## SrGaGeH (space group P3m1)
PW91 results
conventional cell volume (Z = 1): 79.40 Å³
volume per atom: 19.85 Å³

## YAg2Al3 (space group P6/mmm)
BLYP results
conventional cell volume: 119.8 Å³
number of formula units Z: 1